Simulation summary

Formula; Space group; System; Theory; Remark; Heat of solution from its element [eV]
B2 FeRh; Pm-3m; dilute Al solute; r2SCAN; "it replaces Fe; with a chemical potential of -0.46 eV for the replaced atom"; -2.32
inverse Heusler CoFe2Ge; -; Ga at infinite dilution; r2SCAN; "it replaces Ge; with a chemical potential of -0.03 eV for the replaced atom"; -0.15
tetragonal Hf5Te4; I4/m; Ni at infinite dilution; r2SCAN; "it replaces Hf; with a chemical potential of -0.25 eV for the replaced atom"; 0.51
C40 TaSi2; -; Ca at infinite dilution; r2SCAN; "it replaces Ta; with a chemical potential of -1.38 eV for the replaced atom"; 1.67
epsilon-Sn2Au; -; Al at infinite dilution; r2SCAN; "it replaces Sn; with a chemical potential of 0.0 eV for the replaced atom"; 0.00
Chevrel-phase Mo6SrS8; -; Cu at infinite dilution; r2SCAN; "it replaces Sr; with a chemical potential of -4.06 eV for the replaced atom"; 1.16